First-principles data

RbRhF4 (I4/mcm); r2SCAN meta-GGA; me* 3.40 m_e